DFT results

Calculations on orthorhombic ordered Rh3As1.5P0.5 (space group Fmm2) with GGA-PBEsol (remark: doubtful: the cell and its end members may not have kept one structure) yield an energy of mixing from Rh3P2 and Rh3As2 in the P-4m2 structure of -3.689 meV/atom.